Simulation summary

We ran r²SCAN with HSE06 band edges on N_i in orthorhombic Ti3O3N2 [Cmcm, no. 63] (remark: further charges may be stable) and found that its ZPL energy for hole capture by the -1 charge state is 1.46 eV, its Franck-Condon shift dFC for capture of a hole by a center of charge -1 is 0.75 eV, its ⟨ħω⟩ (h⁺ capture, initial q = -1) is 67 meV, its lower-bound Huang-Rhys factor for capture of a hole by the defect with charge -1 is 11.1, its classical activation energy for non-radiative capture of a hole by the defect with charge -1 is 0.17 eV and its photoluminescence peak energy for radiative recombination of a valence-band hole with the defect in charge state -1 is 0.71 eV.

When hexagonal CsBa(CO3)F [P-6m2, no. 187] is calculated with r²SCAN, the in-plane (ab) hole effective mass is 3.7 m0.

We ran r²SCAN+rVV10 on orthorhombic RbTl2AuO2 [Pnnm, no. 58] and found that its energy above the convex hull is 89 meV/atom, its cohesive energy Ec is 3.27 eV/atom, its mass per unit volume is 8.44 g/cm3 and its E_form (SOC) is -0.722 eV/atom.

When trigonal CsNO3 (cesium nitrate) [P31, no. 144] is calculated with r²SCANh, the computed lowest direct bandgap is 5.12 eV.